DFT results

At the r2SCAN shifted to the HSE06 gap level, phenakite-type LiGaSiO$_4$ shows an onset of direct absorption at 1 per μm of 6.65 eV, a computed onset above band gap of 0.51 eV, an onset of direct absorption at 10 per μm of 7.33 eV, a direct absorption at 589 nm of 0.00 per μm and an efficiency of an ideal solar cell 0.5 μm thick by direct absorption of 0.0 %.

At the r²SCAN level, Y$_{11}$Co$_4$Zn$_9$ in Cmmm shows a magnetisation of 0.034 T and a spin polarisation at Fermi level of 6 %.

According to r2SCAN+rVV10, CeY2I6 in C2/m has an electron mass (along b) of 0.44 m_e.

According to r²SCAN, Sm$_2$Fe$_3$Si$_5$ in P4/mnc has an elastic constant (C11) of 272 GPa, an elastic constant (C12) of 42.9 GPa, an elastic constant (C13) of 71.4 GPa, an elastic constant (C33) of 201 GPa, an elastic constant (C44) of 108 GPa and an elastic constant (C66) of 97.1 GPa.

At the r2SCAN with spin–orbit coupling level, electron carriers in ScSi$_4$B$_{18}$C in C2/m (remark: The undoped crystal's own electrons and holes change the coefficient by 10 μV/K or more up to 10¹⁸ per cm³ at 900 K, and the second set's often at heavier doping and lower temperature too. Those values hang on the gap, and on giving electrons and holes the same relaxation time. r2SCAN usually makes a gap too narrow) shows a highest power factor over relaxation time (with a coefficient of at least 100 microvolt per K, 300 K) of 4.7 ×10¹⁰ W/(m K² s).

According to r2SCAN+U, ZnFeNpO$_6$ in P$\bar{3}$1c has a computed band gap of 0.95 eV.

At the r²SCAN level, CaMgZn$_4$ in F$\bar{4}$3m shows a bulk modulus of 61 GPa.

According to r2SCAN+rVV10, the (110) surface of Tl4In2Se5 in P4132 has a surface ionization energy of 4.56 eV.

At the r2SCAN+U level, Cu$_2$V$_3$Sb(PO$_4$)$_6$ in P1 shows a computed band gap of 0.00 eV.

According to HSE06, KCON$_5$ in P2$_1$/c has a computed band gap of 2.41 eV.

At the HSE06 level, Cu$_3$VTe$_3$Se in R3m shows an electronic permittivity of 8.27, a refractive index of 2.88, a birefringence of 0.123, a reflectance below the gap of 0.234 and an electronic polarisability of 33.5 Å³ per formula unit.

At the r2SCAN+rVV10 level, RbLiGeBr$_4$ in P2$_1$/m shows a distance to the next valence band of 0.28 eV.

At the r2SCAN with HSE06 band edges level, a vacancy on the Ca sublattice ($\mathrm{V_{Ca}}$) in Ca$_4$P$_6$O$_{19}$ in P$\bar{1}$ (Wyckoff 2i, at 0.19 0.01 0.63 in direct coordinates) (remark: further charges may be stable) shows a zero phonon line (electron capture at charge -1) of 4.90 eV, a relaxation energy (electron capture at charge -1) of 1.92 eV, a mean phonon energy (electron capture at charge -1) of 81 meV, a lower bound on the Huang Rhys factor (electron capture at charge -1) of 23.7, a classical barrier to nonradiative capture (electron capture at charge -1) of 1.15 eV and an emission peak if radiative (electron capture at charge -1) of 2.98 eV.

At the SevenNet-l3i5 (machine-learned potential) level, Sc$_2$CoSnGe in C2/m shows a volume of 18.8 Å³ per atom.

At the HSE06 level, V$_2$AtBr$_5$ in C2 shows a computed least direct gap of 1.98 eV.

At the r²SCAN level, Cs$_2$Ce(PO$_4$)$_2$ in P$\bar{3}$m1 shows a hole mass (in the ab plane) of 4.4 m_e.

According to HSE06, a vacancy of F next to interstitial H in CaF2 in Fm-3m has a binding energy (positive if they attract) (Fermi level at the host's own trapped hole's level) of -0.24 eV and a binding energy (positive if they attract) (Fermi level at mid-gap) of -0.24 eV.

According to r2SCAN shifted to the HSE06 gap, cubic NaSr₂MnH₆ in Fm3̄m has a refractive index at long wavelengths of 2.07, an electronic permittivity of 4.28, a refractive index at 589 nm of 2.15, a Abbe number of 17, an onset of direct absorption at 1 per μm of 3.33 eV and a computed onset above band gap of 0.27 eV.

At the r2SCAN+rVV10 level, the (11$\bar{2}$0) surface plane of Y$_6$RhSb$_2$ in P$\bar{6}$2m (Y termination above 2 Y) shows a work function of 3.23 eV.

At the r2SCAN+rVV10 level, AmI3 in Cmcm shows a computed band gap of 0.00 eV.

According to HSE06, Cd at the Ga position ($\mathrm{Cd_{Ga}}$) in alpha-Ga$_2$O$_3$ (substituted fraction x = 1/28) has a computed widest gap near the Fermi level of 3.647 eV, a computed gap between filled and empty levels of 0.000 eV, a net spin moment of the cell of 1 μB and a largest spin moment on one atom of 0.129 μB. Experimentally, undoped Ga2O3 (α, corundum, R-3c) has a band gap of 5.1 eV.

According to r2SCAN with spin–orbit coupling, electron carriers in Na$_6$Ge$_2$S$_7$ in C2/c has a Seebeck coefficient at 300 K (doping 1e+18 per cm³) of -391 μV/K, a Seebeck coefficient at 300 K (doping 1e+19 per cm³) of -201 μV/K and a Seebeck coefficient at 300 K (doping 1e+20 per cm³) of -57 μV/K.

According to r2SCAN+rVV10, C$_{14}$H$_{14}$CuN$_8$O$_{12}$ in P$\bar{1}$ has a distance to the next valence band of its spin of 0.22 eV and a distance to the valence top of the other spin of 0.14 eV.

According to r²SCAN, Mg$_2$AuAg in Fm$\bar{3}$m has a density of states within about 0.2 eV of the Fermi level of 0.257 states/eV per atom, a mean Fermi velocity of 13.35 10⁵ m/s, a shear modulus (Hill average) of 34.12 GPa, a Young's modulus (Hill average) of 90.11 GPa, an elastic constant C11 of 104.0 GPa and an elastic constant C12 of 73.60 GPa.

According to r2SCAN+U, Li3Fe(BO3)2 in P-1 has an energy above hull of 30 meV/atom and a density of 2.73 g/cm³.

According to r²SCAN, Pt$_7$InBi$_2$P$_2$ in I4/mmm has a colour CIELAB (L*) of 84, a colour CIELAB (a*) of -1, a colour CIELAB (b*) of 1 and a colour CIELAB (C*) of 2.

According to r2SCAN+rVV10, Tl2PdBr3Cl in Amm2 has a formation energy of -0.79 eV per atom.

According to r²SCAN, Nb$_{10}$Ge$_7$ in P$\bar{3}$1m (remark: metallic, and in good metals electrons carry most of the heat) has an electronic thermal conductivity by Wiedemann Franz at 300 K of 8.6 W/(m K), a bulk over shear modulus of 1.93, a longitudinal sound speed of 6.12 km/s, a transverse sound speed of 3.39 km/s, a mean sound speed of 3.78 km/s, a Debye temperature of 440 K and a minimum lattice thermal conductivity of 1.1 W/(m K).

At the HSE06 level, Cl at the S position ($\mathrm{Cl_{S}}$) in NaS$_2$ in I$\bar{4}$2d (16e Wyckoff site, (x, y, z) = (0.03, 0.25, 0.3)) (remark: further charges may be stable) shows a transition level above valence band (0/-1) of 1.35 eV and a transition level below conduction band (0/-1) of 1.74 eV.

According to r²SCAN, Ti2TaC3 in Pnma has a field gradient Vzz (Ta) of 1.58 ×10²¹ V/m², a field gradient's asymmetry (Ta) of 0.61, a quadrupole coupling size (Ta) of 121 MHz and a highest NQR line (Ta) of 24.9 MHz.

According to a hydrogen-like model (on r2SCAN's band mass), Na at the Hg position ($\mathrm{Na_{Hg}}$) in ordered Mg$_{0.2}$Hg$_{0.8}$Te in I$\bar{4}$m2 (remark: a hydrogen-like estimate) has a defect's deepest level, from the nearer band edge of 0.01 eV and a dopant acceptor level above the valence-band top of 0.01 eV.

According to r2SCAN and r2SCAN+rVV10, PdSeO3 in C2/m has an electronic permittivity of 5.03, an ionic permittivity of 1.72, a refractive index of 2.24, a birefringence of 0.483, a reflectance below the gap of 0.147 and an electronic polarisability of 9.94 Å³ per formula unit.